| Crystal | Space group | System | Functional | Result |
|---|---|---|---|---|
| AlBAs2 | R3m | at 10 GPa | DFT (PBEsol) | ΔV/V -8.950 % |
| rhombohedral mercury titanate | R3c | - | r2SCAN+D4 | net magnetic moment μ 0.0 μB/atom |